Computed values

## α-Mg2V2O7 (P21/c)
derived from HSE06, and from the study of self-trapping (r²SCAN, with the carrier's self-interaction removed), with any spin-orbit correction results
theoretical E_g (incl. any SOC shift) − small electron polaron level depth: 3.01 eV